formula, space group, system, method, result
orthorhombic CdCaBaPAs, #36, -, PET-OMAD-S (machine-learned potential), volume 26.6 Å³ per atom
triclinic HgTeCl, #2, "2D form, 1 layer thick", r2SCAN+D3(BJ)+SOC, cleavage energy 0.40 J/m²
tetragonal Zr2Ba3O6, #139, -, r²SCAN, nearest neighbours (Zr–O) 2.08 Å; nearest neighbours (Ba–O) 2.65 Å
monoclinic Be6Pd6Ru24W12B12H, #6, without spin polarization, r²SCAN, density 12.61 g/cm³; cohesive energy 6.29 eV/atom; states at Fermi level 0.602 per eV per atom